r²SCAN with HSE06 band edges gives a germanium-site vacancy in Sn2Ag3Ge3P6 (I-43m, No. 217) (under the most favorable growth conditions for the defect) (remark: further charges may be stable) a midgap formation energy of 1.06 eV.
r²SCAN gives TaRu3 (P-6m2) (at 600 K) a median heat-carrier speed in the most thermally conductive direction of 1.8 km/s and a median lifetime of the phonons responsible for heat conduction along the easiest heat-flow direction of 3.1 ps.
r²SCAN gives MoNb12O33 (P1, No. 1) (remark: signs depend on the cell's orientation) a SHG coefficient d33 of 0.00 pm/V, a SHG coefficient d16 of 0.00 pm/V, a SHG coefficient d23 of 0.00 pm/V and a SHG coefficient d32 of 0.00 pm/V.
r²SCAN+rVV10 gives the trigonal AlPO4 (10-10)/rhombohedral ZnPtF6 (01-12) interface a minimum distance across the interface d_min of 1.76 Å.
r²SCAN gives Sn2Al2Sr (I4/mmm, No. 139) a reflectance (λ = 450 nm) of 62 %, a reflectance (λ = 550 nm) of 60 %, a reflectance (λ = 633 nm) of 52 % and a reflectance (λ = 650 nm) of 51 %.
r²SCAN+rVV10 predicts that NdSI (R-3m, No. 166) has a main component V_zz of the EFG tensor at S of -0.80 ×10²¹ V/m², an EFG asymmetry parameter η at the S site of 0.00, a S quadrupolar coupling constant C_Q (absolute value) of 1.34 MHz, a highest zero-field quadrupole resonance frequency of the S nuclei of 0.672 MHz, a main component V_zz of the EFG tensor at I of -2.90 ×10²¹ V/m² and an EFG asymmetry parameter η at the I site of 0.00.
r²SCAN with HSE06 band edges gives the oxygen self-interstitial in 3R-RhAgO2 (under the most favorable growth conditions for the defect) a formation energy in the 0 charge state with the Fermi level at the valence band maximum of 2.96 eV.
DD-RSH-CAM predicts that the oxygen self-interstitial in β-V2O5 has a charge-state transition level (+/0) referenced to the VBM of 2.91 eV and a charge-state transition level (+/0) under the CBM of 0.90 eV.
PBEsol predicts that NbTi4HfN6 (P4/mmm, No. 123) has a compression modulus of 295 GPa.
r²SCAN+U+rVV10 gives MoTl2NaCl6 (R-3m, No. 166) an E_above_hull of 5 meV/atom, a mass density of 4.53 g/cc and a ΔE_f with SOC of -1.377 eV/atom.
r²SCAN gives CeK2TeO6 (Fm-3m, No. 225) a compression modulus of 139 GPa.
r²SCAN with HSE06 band edges gives the hydrogen interstitial in CsTa3O12Se2 (P-3m1, No. 164) (under the most favorable growth conditions for the defect) (remark: further charges may be stable) a formation energy in the +1 charge state with the Fermi level at the valence band maximum of -2.20 eV and a formation energy in the -1 charge state with the Fermi level at the valence band maximum of 5.79 eV.
r²SCAN gives orthorhombic GaAgS2 an avg. Bader vol. (Ag) of 21.8 Å3, an avg. Bader vol. (Ga) of 12.5 Å3 and an avg. Bader vol. (S) of 26.0 Å3.
r²SCAN predicts that Pt5Pd2Sc5 (C2/m, No. 12) has a density of states at the Fermi energy of 0.48 per eV per atom.
rVV10 gives Fe2Sb3 (R-3c, No. 167) a DOS within ~0.2 eV of E_F of 0.806 states/eV per atom, a spin polarization around the Fermi energy of -16.13 % and a highest spin moment of any atom of 0.748 μ_B.
HSE06 predicts that BaCoO2Br (Cmcm) has a theoretical electronic band gap of 3.68 eV.
r²SCAN gives Y8C3O (R-3m, No. 166) a maximum phonon energy of 63 meV.
r²SCAN gives Zr6SiBi2 (P-62m, No. 189) an unscreened plasma energy of the conduction electrons of 1.80 eV, a minimum unscreened plasma energy over polarizations of 1.75 eV, a lowest volume plasmon energy E_p of 16.70 eV, a −ε_1/ε_2 at 633 nm of 0.16, a percentage of solar radiation absorbed by an opaque slab of 46 % and a visible light transmittance of a 10 nm film of 30 %.
r²SCAN gives YbK2P4O12 (I-4, No. 82) an avg. Bader vol. (K) of 18.9 Å3, an avg. Bader vol. (Yb) of 14.9 Å3, an avg. Bader vol. (P) of 2.9 Å3 and an avg. Bader vol. (O) of 16.0 Å3.
r²SCAN+rVV10 gives Sn2Ga2O5 (Ccc2, No. 37) an average volume per atom of 16.7 A^3/atom.
MACE-MPA-0 (machine-learned potential) predicts that NiPdO2 (R-3m, No. 166) ((0001) in-plane biaxial strain of -1%) has a min. optical phonon freq. at Γ (imag. as negative) of 108.8 cm-1.
r²SCAN predicts that Ag2HfIn (Fm-3m) has an average volume per atom of 19.0 A^3/atom.
r²SCAN gives the (01-11) surface of Ba3SrNb2O9 (P-3m1) (ending in BaO over Ba, from the bulk band edges) a surface ionisation energy of 3.80 eV.
r²SCAN with HSE06 band edges predicts that N on O's site in NdOCl (P4/nmm) (remark: 4f levels left out) has a charge-state transition level (3+/2+) referenced to the VBM of 0.72 eV, a charge-state transition level (3+/2+) under the CBM of 5.35 eV, a charge-state transition level (2+/0) referenced to the VBM of 1.96 eV, a charge-state transition level (2+/0) under the CBM of 4.11 eV, a charge-state transition level (0/-) referenced to the VBM of 2.33 eV and a charge-state transition level (0/-) under the CBM of 3.74 eV.